Simulation summary

| formula | space group | system | method | remark | result |
|---|---|---|---|---|---|
| Cu2CdSnSe2S2 | Fmm2 | - | r²SCAN shifted to the HSE06 gap | - | calculated onset above band gap 0.03 eV; onset of direct absorption at 10 per μm 1.82 eV; direct absorption at 589 nm 18 per μm; efficiency of an ideal solar cell 0.5 μm thick by direct absorption 27.4 % |
| Ba2MgBiAs | Cmc2_1, orthorhombic | - | r²SCAN+rVV10 | - | mean Bader charge (Ba) 1.27 e; mean Bader charge (Mg) 1.48 e; mean Bader charge (Bi) -1.93 e; mean Bader charge (As) -2.10 e |
| Ag2ZnF5 | Cc | - | r2SCAN | - | magnetisation 0.11 T |
| K3VO2(SO4)2 | P2_1, monoclinic | - | HSE06 | - | calculated least direct gap 5.26 eV; calculated band gap with spin-orbit coupling 5.25 eV |
| AlBAs2 | Pmn21 | - | PBEsol | - | highest zone-centre vibration of the computed cell 607.1 cm⁻¹ |
| BaZrO3(100)/Ca2Si(100) heterojunction | - | - | r²SCAN+rVV10 with HSE06 band edges | - | valence offset (film less substrate) -4.09 eV; conduction offset (film less substrate) -0.09 eV |
| InScSe2 | P4/mmm, tetragonal | - | PET-OMat-S (machine-learned potential) | - | elastic constant C44 11.37 GPa; Poisson's ratio (Hill average) 0.343; longitudinal speed of sound in a polycrystal 3.893 km/s; transverse speed of sound in a polycrystal 1.905 km/s; elastic Debye temperature 220.6 K |
| rhombohedral GeTe(11-20) on Cu2O(110) | - | - | r²SCAN+rVV10 | - | shortest distance across 2.37 Å |
| iron cordierite Fe2Al4Si5O18 | - | - | r²SCAN+U | - | gap slope with pressure -2.3 meV/GPa; calculated gap slope with log volume 0.32 eV; calculated least direct gap slope with log volume 0.30 eV; log moment slope with log volume -0.02; hydrostatic bulk modulus 135 GPa |
| BaCaTi2O6 | I4mm, tetragonal | - | HSE06 | - | calculated least direct gap 3.55 eV |
| Ruddlesden–Popper Sr3Ti2O7 | - | Li_{Sr} defect, 4e (0, 0, 0.18) | DD-RSH-CAM | further charges may be stable | transition level above valence band (+2/-1) 1.79 eV; transition level below conduction band (+2/-1) 2.88 eV |
| Cu8As | I4/mmm, tetragonal | - | r2SCAN | - | volume 12.0 Å³/atom |
| Ba2WF8 | C2/m, monoclinic | - | r²SCAN+U | - | electron mass (along c) 12 m_e |
| PtAg3 | C2/m | (010) surface, 8.5 Å film | PBEsol | doubtful | density of states within about 0.2 eV of the Fermi level 0.287 states/eV per atom |
| HfNb2Sn (100) | P2_1/m, monoclinic | 12.7 Å thick film | r²SCAN+SOC | doubtful: it includes the strain energy of another functional's geometry | surface energy 2.20 J/m2 |
| ZnInGaSe4 | I-4 | electrons | r²SCAN + spin-orbit coupling | - | highest power factor over relaxation time (with a coefficient of at least 100 microvolt per K, 900 K) 7.5 ×10¹⁰ W/(m K² s) |
| KAsIF3 | P-1, triclinic | - | r²SCAN + spin-orbit coupling | - | valence spin splitting 0.00 meV; valence spin splitting coefficient α 0.00 eV Å; conduction spin splitting 0.00 meV; conduction spin splitting coefficient α 0.00 eV Å |
| Nb3Si (101) | I-4, tetragonal | top layer Nb, then Si | r2SCAN | - | work function 3.89 eV |
| Ti in place of Ni at the interface of NiSi0.5Ge0.5(10-1) on Si0.5Ge0.5(111) | - | 1.88×10¹⁴ per cm² | r2SCAN | a lone dopant may differ; an idealized interface; this method failed its lab check | energy relative to the main interface site (in place of Ni, in the second atomic layer of NiSi0.5Ge0.5) 0.00 eV; energy relative to the main interface site (in place of Ni, in the interior of NiSi0.5Ge0.5) 1.12 eV |
| Y2C3N6 | C2/m | - | AM05 | - | calculated band gap 2.41 eV |
| MgF2(110) on Mg2Sn(110), lattice match 2 | - | - | r²SCAN+rVV10 | - | work of separation 0.856 J/m²; shortest distance across 2.20 Å; interface dipole -0.528 eV |
| AgAuSe2 | C2/m, monoclinic | in the AgAuS2 lattice | vdW-DF | doubtful: it relaxed to a cell whose proportions differ from the given one's by over 8% | density of states within about 0.2 eV of the Fermi level 0.148 states/eV per atom |
| ReTe2 | P-1, triclinic | - | r²SCAN + spin-orbit coupling | The undoped crystal's own electrons and holes change the coefficient by 10 μV/K or more up to 10¹⁹ per cm³ at 600 K and up to 10²⁰ at 900 K, and the second set's often at heavier doping and lower temperature too. Those values hang on the gap, and on giving electrons and holes the same relaxation time. r2SCAN usually makes a gap too narrow. HSE06 gives these bands a gap of 0.81 eV | undoped Seebeck coefficient (best conducting, 300 K) 208 μV/K; undoped Seebeck coefficient (best conducting, 600 K) 158 μV/K; undoped Seebeck coefficient (best conducting, 900 K) 125 μV/K; undoped Seebeck coefficient (second, 300 K) 297 μV/K; undoped Seebeck coefficient (second, 600 K) 146 μV/K; undoped Seebeck coefficient (second, 900 K) 134 μV/K |
| a-Zr0.6Hf0.4O2/GaN | - | - | r²SCAN with hybrid band edges | a learned potential made the glass | hole barrier 1.127 eV |
| YRu2Sb2 | I4/mmm | - | r2SCAN | - | absorption of a small sphere in water (400 to 700 nm) 15 μm²/μm³; absorption of a small sphere in water (700 to 1350 nm) 7.0 μm²/μm³ |
| CsRbTl2Cl4 | P2/m, monoclinic | - | r²SCAN+rVV10 shifted to the HSE06 gap | - | onset of direct absorption at 1 per μm 4.79 eV; calculated onset above band gap 0.53 eV; onset of direct absorption at 10 per μm 5.32 eV; direct absorption at 589 nm 0.00 per μm; efficiency of an ideal solar cell 0.5 μm thick by direct absorption 0.0 % |
| LaEr3S6 | P21/m | - | r2SCAN | - | hole mass (at 4° from [10−1]) 0.33 m_e; hole mass (along b) 1.2 m_e; hole mass (at 5° from [101]) 1.7 m_e |
| BaAgGa | P213 | - | r2SCAN | - | volume 29.0 Å³/atom |
| Sr2SiO3Cl2 | I4/m, tetragonal | at 300 kelvin | r2SCAN | - | cubic forces at classical thermal displacements percent of harmonic 15; four phonon percent of heat carrying phonons scattering 16; tunnelling percent of conductivity 33 |
| DyAl3Cl12 | P3_112, trigonal | V_{Cl} defect, Wyckoff 6c, x = 0.01, y = 0.18, z = 0.51 | HSE06 | 4f levels left out | transition level above valence band (+1/0) 3.71 eV; transition level below conduction band (+1/0) 2.00 eV; transition level above valence band (0/-1) 3.73 eV; transition level below conduction band (0/-1) 1.97 eV |
| CaYGa3 | Cmcm | - | r2SCAN | - | states at the Fermi level per eV per atom of its element (Ca 3d) 0.35; states at the Fermi level per eV per atom of its element (Y 4d) 0.75; states at the Fermi level per eV per atom of its element (Ga 4s) 0.014; states at the Fermi level per eV per atom of its element (Ga 4p) 0.29 |
| ZrH2(101) on MgO(100) | - | - | r²SCAN+rVV10 | - | shortest distance across 2.04 Å; interface dipole 1.66 eV |